{"compound": "NiCoS₄", "space_group": "P2₁/c", "method": "r²SCAN", "attenuation length at a wavelength of 30.4 nm from time-dependent DFT [nm]": 48.4, "attenuation length at a wavelength of 58.4 nm from time-dependent DFT [nm]": 8.4, "reflectance at a wavelength of 30.4 nm from time-dependent density functional theory [%]": 0.48, "reflectance at a wavelength of 58.4 nm from time-dependent density functional theory [%]": 30.1}